Calculated properties

Formula  Space group  Method  Result
VZn<sub>5</sub>  Cmmm  HSE06  unit cell volume (12 atoms) 170.8 Å³
Ag<sub>3</sub>Pd<sub>5</sub>Sn<sub>4</sub>Zr<sub>4</sub>  P-43m  MACE-MPA-0 (machine-learned potential)  volume of the unit cell 300.4 Å³; number of formula units Z 1
CsCuZrTe3  Cmcm  r2SCAN+rVV10  volume of the conventional unit cell 765.1 Å³; number of atoms in the cell 24
AsBi<sub>6</sub>PSc<sub>8</sub>  Immm  r2SCAN  volume of the conventional unit cell (32 atoms) 806.4 Å³
C<sub>8</sub>NiW<sub>9</sub>  P-6m2  r2SCAN  cell volume 194.6 Å³; number of formula units Z 1
CoGe<sub>2</sub>Ni  P2<sub>1</sub>/m  PBEsol  unit cell volume (8 atoms) 100.3 Å³
In<sub>2</sub>O<sub>7</sub>Tc<sub>2</sub>  Fd-3m  r2SCAN  cell volume V 1019 Å³; number of formula units Z 8
F6 K1 Rb2 W1  Fm-3m  r2SCAN+U  unit-cell volume 753.6 Å³; number of atoms in the cell 40